cadmium selenide (space group P63/m) was studied in r²SCAN+rVV10, where its electric field gradient Vzz at Cd equals 5.54 ×10²¹ V/m², its η of the EFG at Cd equals 0.85, its electric field gradient Vzz at Se equals -7.47 ×10²¹ V/m² and its η of the EFG at Se equals 0.73. Within DFT (r2SCAN), Sc3Ru2RhGa3 (space group P-62m) is found to have an electric field gradient Vzz at Sc of 1.63 ×10²¹ V/m², a η of the EFG at Sc of 0.15, a Sc NQCC (absolute value) of 8.66 MHz, a highest ν_NQR(Sc) of 1.85 MHz, an electric field gradient Vzz at Ru of 5.25 ×10²¹ V/m² and a η of the EFG at Ru of 0.00. Within DFT (r2SCAN), V2GaC (space group R3m) is found to have an electric field gradient Vzz at Ga of -12.3 ×10²¹ V/m², a η of the EFG at Ga of 0.00, a Ga NQCC (absolute value) of 50.7 MHz, a highest ν_NQR(Ga) of 25.4 MHz, an electric field gradient Vzz at C of 0.22 ×10²¹ V/m² and a η of the EFG at C of 0.00. Within r²SCAN+rVV10, Na2TaCl6 (space group P21/c) is found to have an electric field gradient Vzz at Na of 0.47 ×10²¹ V/m², a η of the EFG at Na of 0.38, a Na NQCC (absolute value) of 1.19 MHz, a highest ν_NQR(Na) of 0.610 MHz, an electric field gradient Vzz at Ta of 22.9 ×10²¹ V/m² and a η of the EFG at Ta of 0.35.